[r2SCAN] Al1 F4 Li1 in No. 65: volume of the conventional unit cell = 115.3 Å³, number of atoms in the cell = 12
[PBEsol] Hf3 N2 Ti1 in No. 38: unit cell volume = 171.4 Å³, number of formula units Z = 2, volume per atom = 14.28 Å³
[MACE-MPA-0 (machine-learned potential)] N1 Pt1 V3 in No. 221: unit cell volume = 60.66 Å³, number of atoms in the cell = 5
[r2SCAN+rVV10] C13H20O5 in No. 4: volume of the conventional unit cell = 602.7 Å³, number of formula units Z = 2, volume per atom = 7.930 Å³
[r2SCAN] Be1 Te4 Zn3 in No. 160: volume of the conventional unit cell (hexagonal axes) = 651.0 Å³, number of atoms in the cell = 24
[LDA] B1 Sc3 Sn1 in No. 221: unit cell volume (5 atoms) = 94.18 Å³
[optB88-vdW] ZnTiO3 in P-1: unit-cell volume = 142.1 Å³, number of atoms in the cell = 10
[r2SCAN] In3 O6 Y1 in No. 73: unit cell volume (80 atoms) = 1086 Å³
[LDA] O3 Ti2 in No. 166 (remark: doubtful: it relaxed to a cell whose proportions differ from the given one's by over 8%): unit cell volume (hexagonal axes) = 317.2 Å³, number of atoms in the cell = 15
[r2SCAN] Ta1 V4 Zr1 in No. 8: volume of the conventional unit cell = 752.7 Å³, number of atoms in the cell = 48
[MACE-MPA-0 (machine-learned potential)] Be1 Hg1 Pb1 Se4 in No. 39: unit-cell volume = 791.9 Å³, number of atoms in the cell = 28, volume per atom = 28.28 Å³
[MACE-MPA-0 (machine-learned potential)] Na2Al2S3Te in C2: conventional cell volume = 407.1 Å³, number of atoms in the cell = 16, volume per atom = 25.45 Å³
[HSE06] KAgSc2V4O14 in Pc: unit cell volume = 726.9 Å³, number of atoms in the cell = 44
[r2SCAN] ordered Mg0.25Cd0.25Zn0.5S in No. 8: volume of the conventional unit cell = 346.9 Å³, number of atoms in the cell = 16
[PET-OMAD-S (machine-learned potential)] K2 S7 Se1 Sn4 in No. 1: cell volume = 406.7 Å³, number of formula units Z = 1
[GFN1-xTB (tight binding)] B5 Ga1 N4 P2 in No. 156: conventional cell volume = 132.0 Å³, number of atoms in the cell = 12, volume per atom = 11.00 Å³
[SevenNet-0+D3(BJ) (machine-learned potential)] GeSiO4 in R-3m: volume of the conventional unit cell (hexagonal axes) = 683.6 Å³, number of atoms in the cell = 36, volume per atom = 18.99 Å³
[PET-MAD-S 1.6+D3(BJ) (machine-learned potential)] Ca1 O2 in No. 139: cell volume V = 71.41 Å³, number of formula units Z = 2
[r2SCAN] Br1 Ca2 I3 in No. 12: unit cell volume = 954.4 Å³, number of formula units Z = 4
[HSE06] CoIr7 in Fm-3m: unit-cell volume = 443.4 Å³, number of formula units Z = 4
[r2SCAN] Fe1 Sc3 in No. 62: conventional cell volume (Z = 4) = 332.5 Å³
[rev-vdW-DF2] Mo1 S4 Te4 W3 in No. 6: cell volume V = 260.7 Å³, number of formula units Z = 1
[PET-OMAD-S+D3(BJ) (machine-learned potential)] Hg1 Se1 Te1 Zn1 in No. 156: unit cell volume = 109.0 Å³, number of formula units Z = 1
[r2SCAN] A15 Nb3Bi: cell volume V (8 atoms) = 153.2 Å³
[OFR2] Hg1 Pb3 Se5 Sn1 in No. 160: unit-cell volume (hexagonal axes, Z = 3) = 808.0 Å³
[AM05] Cl6 I1 Rb1 in No. 166: conventional cell volume (hexagonal axes, 24 atoms) = 786.5 Å³
[MACE-MPA-0 (machine-learned potential)] Ag1 As1 Sr2 in No. 225: cell volume V (Z = 4) = 464.9 Å³
[r2SCAN] Au6 Cs1 Y2 in No. 191: conventional cell volume (Z = 1) = 233.1 Å³
[mBEEF] Al1 Au2 Y1 in No. 225: unit cell volume = 308.2 Å³, number of atoms in the cell = 16
[r2SCAN+rVV10] Ba3Al2Si2H2 in R-3m: conventional cell volume (hexagonal axes, 27 atoms) = 674.7 Å³
[PBEsol] NiFe in P-6m2: volume of the conventional unit cell (Z = 1) = 21.48 Å³
[r2SCAN] In1 Re1 Zr2 in No. 123: cell volume = 79.96 Å³, number of formula units Z = 1